crystal; symmetry; method; result
MgTe; P42/mnm; r2SCAN; "unit-cell volume 281.2 Å³; number of formula units Z 4; volume per atom 35.15 Å³"
LaIrAs; I41md; PBEsol; "unit cell volume 259.1 Å³; number of atoms in the cell 12"
rock-salt TiN; Fm-3m; r2SCAN; "unit-cell volume 76.28 Å³; number of formula units Z 4; volume per atom 9.535 Å³"
Na3In3IrO8; R-3m; r2SCAN; "unit cell volume (hexagonal axes, Z = 3) 582.8 Å³; volume per atom 12.95 Å³"
LaPt3AuB; P6/mmm; r2SCAN; unit cell volume (Z = 2) 205.9 Å³
AgAu6Zn3; P21/m; r2SCAN; "conventional cell volume (Z = 2) 327.6 Å³; volume per atom 16.38 Å³"
LiCu2Ag2Zn4; Immm; r2SCAN; "cell volume V 251.8 Å³; number of formula units Z 2; volume per atom 13.99 Å³"
InGa2Al3N6; Cm; MACE-MPA-0 (machine-learned potential); "cell volume V 282.0 Å³; number of atoms in the cell 24"
Li4Zn4AsP3; Cm; r2SCAN; "cell volume 368.9 Å³; number of formula units Z 2; volume per atom 15.37 Å³"
LiAlGeSiN4; Pc; r2SCAN; volume of the conventional unit cell (Z = 2) 163.7 Å³
Y4In3(BAs2O8)(AsO4)6; I-42m; B3LYP; "conventional cell volume 1262 Å³; number of formula units Z 2"
Ba2RhSn; R3m; r²SCAN+rVV10; cell volume (hexagonal axes, 12 atoms) 488.6 Å³
Zr6AlTe2; P-62m; r2SCAN; conventional cell volume (Z = 1) 199.2 Å³
Bi8Te3; R-3m; BEEF-vdW; volume of the unit cell (hexagonal axes, Z = 3) 1251 Å³
Rb2MnPdF6; Fm-3m; r2SCAN; unit cell volume (Z = 4) 615.2 Å³
ordered ZnTe0.25S0.75; P-43m; r²SCAN+rVV10; "cell volume V (8 atoms) 171.1 Å³; volume per atom 21.39 Å³"
ordered Sc0.75Al0.25N; Cmmm; MS1; "volume of the conventional unit cell 173.2 Å³; number of atoms in the cell 16"
VZn2Ge; P4/mmm; PBE; "unit cell volume 57.85 Å³; number of atoms in the cell 4"
Ta3Nb3Te8; P-6; optB88-vdW; "unit-cell volume 369.5 Å³; number of formula units Z 1"
TiTcO4; P1; r²SCAN+U; cell volume (Z = 4) 236.2 Å³
MgCdP2O7; P21/c; HSE06; "cell volume 536.4 Å³; number of formula units Z 4; volume per atom 12.19 Å³"
Hf5ZrO6; P-6; r2SCAN; "unit cell volume 150.3 Å³; number of atoms in the cell 12; volume per atom 12.52 Å³"
InSn2I5; I4/mcm; r2SCAN; "cell volume V 1243 Å³; number of atoms in the cell 32"
HfNbGe2; P4/mmm; PBE; cell volume (4 atoms) 76.94 Å³
Hf2MoAg; P4/mmm; MACE-MPA-0 (machine-learned potential); "unit-cell volume 76.66 Å³; number of formula units Z 1"
Co(SCN)2; C2/m; r²SCAN+rVV10; cell volume V (14 atoms) 209.6 Å³
NbFe4Au; F-43m; MACE-MPA-0 (machine-learned potential); cell volume V (24 atoms) 321.9 Å³
Hf2TaMo3; P4mm; r2SCAN; conventional cell volume (6 atoms) 106.8 Å³
KBBF (KBe2BO3F2); R32; PET-MAD-S 1.6 (machine-learned potential); "volume of the conventional unit cell (hexagonal axes) 316.8 Å³; number of atoms in the cell 27"
RbBrCl3; I4/mmm; r2SCAN; "cell volume 672.0 Å³; number of atoms in the cell 20"
Li3Mn2O4; P-42c; r2SCAN; "volume of the conventional unit cell 187.2 Å³; number of formula units Z 2"
Bi2O3; R32; r2SCAN; cell volume (hexagonal axes, Z = 3) 268.5 Å³